HSE06 hybrid DFT predicts that CaLa2Ga4As4O2 (P-3m1) has a unit cell volume (13 atoms) of 283.0 Å³ and a volume per atom of 21.77 Å³.
DFT (PBEsol) gives cubic Cd₃ZnTe₄ (P4̄3m, #215) a unit-cell volume of 260.4 Å³ and a number of formula units Z of 1.
DFT (PBEsol) predicts that orthorhombic Ag₂VI₃O₁₁ (Pbca, #61) has a volume of the conventional unit cell of 1877 Å³ and a number of formula units Z of 8.
DFT (PBEsol) gives orthorhombic NaFeHf₂O₆ (Amm2, #38) (remark: not the ground state) a unit cell volume (Z = 2) of 268.7 Å³.